ZnPtSrAs2 (I-4m2) / DFT-r2SCAN / volumetric mass density: 7.992 g/cc / avg. NN distance r_NN: 2.706 Å / a: 4.111 Å / c-axis length: 12.24 Å / mean bond length between the Pt site and its 4 nearest neighbours: 2.561 Å
amorphous B15Co28Fe45Ta12 alloy / DFT-r2SCAN (remark: a learned potential made the glass) / specific mass: 9.54 g/cc
ScCuBa2O4 (P4/mmm) / DFT-r2SCAN / volumetric mass density: 5.47 g/cc / energy relative to the most stable decomposition products: -41 meV/atom / atomization energy per atom: 5.72 eV per atom
Pu3RbF10 (Fm-3m) / DFT-r2SCAN / volumetric mass density: 7.49 g/cc
amorphous Al40Si33Sc27 oxide / a learned potential / specific mass: 2.885 g/cc / number density: 78.699 atoms/nm³ / mean coordination number (CN) of cations: 4.616
PdRuZr4 (P4/mmm) / DFT-r2SCAN / volumetric mass density: 8.11 g/cc / energy relative to the most stable decomposition products: 22 meV/atom / atomization energy per atom: 5.99 eV per atom / Fermi-level density of states: 0.83 per eV per atom
NiCuYS4 (P2/m) / r2SCAN+rVV10 / volumetric mass density: 4.32 g/cc / energy relative to the most stable decomposition products: 65 meV/atom / atomization energy per atom: 4.74 eV per atom / Fermi-level density of states: 0.08 per eV per atom
PtScGe (Pnma) / DFT-r2SCAN / volumetric mass density: 9.97 g/cc / energy relative to the most stable decomposition products: -91 meV/atom / atomization energy per atom: 5.67 eV per atom / Fermi-level density of states: 0.37 per eV per atom
ScAlO3 perovskite (Pnma) / DFT-r2SCAN / volumetric mass density: 4.29 g/cc / energy relative to the most stable decomposition products: 15 meV/atom / atomization energy per atom: 6.80 eV per atom; vs experiment: density 4.28 g/cm³ (perovskite)
Al3BC (P63mc) / DFT-r2SCAN / volumetric mass density: 2.84 g/cc / energy relative to the most stable decomposition products: 31 meV/atom / atomization energy per atom: 5.08 eV per atom
BiBa3AsS8 (P3m1) / DFT-HSE06 / volumetric mass density: 4.250 g/cc / avg. NN distance r_NN: 2.471 Å / a: 6.924 Å / c-axis length: 8.962 Å / mean nearest-neighbour (NN) distance of arsenic for a coordination number of 4: 2.156 Å / mean nearest-neighbour (NN) distance of bismuth for a coordination number of 4: 2.392 Å
Li3PS4 (I-43m) / DFT-PBEsol / volumetric mass density: 2.194 g/cc / avg. NN distance r_NN: 2.276 Å / a: 6.484 Å / mean bond length between the Li site and its 4 nearest neighbours: 2.653 Å
VRuAlO5 (P2/c) / r2SCAN+U / volumetric mass density: 5.39 g/cc / energy relative to the most stable decomposition products: 72 meV/atom / Fermi-level density of states: 0.18 per eV per atom
a-Ta0.56Pb0.29Ti0.08Ge0.07O1.99 / r2SCAN+rVV10 (remark: a learned potential made the glass) / specific mass: 7.40 g/cc
Ru2CaSrP2 (Imma) / DFT-r2SCAN / volumetric mass density: 4.704 g/cc / avg. NN distance r_NN: 2.600 Å / a: 5.660 Å / unit cell dimension b: 5.668 Å / c-axis length: 17.25 Å / mean nearest-neighbour (NN) distance of strontium for a coordination number of 8: 3.270 Å
FeLaO3 perovskite (Pnma) / r2SCAN+U / volumetric mass density: 6.60 g/cc / energy relative to the most stable decomposition products: -80 meV/atom; vs experiment: density 6.63 g/cm³ (orthorhombic)
Tm3Rh4Cd (R-3m) / DFT-r2SCAN / volumetric mass density: 11.86 g/cc / energy relative to the most stable decomposition products: 3 meV/atom / Fermi-level density of states: 0.23 per eV per atom
Fe7Ge (Im-3m) / DFT-r2SCAN / volumetric mass density: 8.09 g/cc / energy relative to the most stable decomposition products: -6 meV/atom / Fermi-level density of states: 0.44 per eV per atom
La3SbS6 (Cmc21) / r2SCAN+rVV10 / volumetric mass density: 4.48 g/cc
Sc2SeS2 (Fddd) / r2SCAN+rVV10 / volumetric mass density: 3.52 g/cc / energy relative to the most stable decomposition products: 1 meV/atom / atomization energy per atom: 5.59 eV per atom
Mg2ZnGe2O7 (P-421m) / DFT-r2SCAN / volumetric mass density: 4.109 g/cc / avg. NN distance r_NN: 1.800 Å / a: 7.732 Å / c-axis length: 5.018 Å / mean bond length between the Mg site and its 8 nearest neighbours: 2.491 Å
hexagonal FeGe (P6/mmm) / DFT-r2SCAN / volumetric mass density: 7.29 g/cc / atomization energy per atom: 4.26 eV per atom / Fermi-level density of states: 0.631 per eV per atom
TaCe2C2 (Immm) / DFT-r2SCAN / volumetric mass density: 9.51 g/cc / energy relative to the most stable decomposition products: 110 meV/atom / atomization energy per atom: 6.59 eV per atom / Fermi-level density of states: 1.08 per eV per atom
a-La0.95Hf0.05O1.525 / r2SCAN+rVV10 (remark: a learned potential made the glass) / gravimetric density: 6.369 g/cc / tensile modulus: 74.446 GPa / cation coordination number (mean): 6.325 / avg. bond length: 2.436 Å / per-atom formation energy: -3.655 eV per atom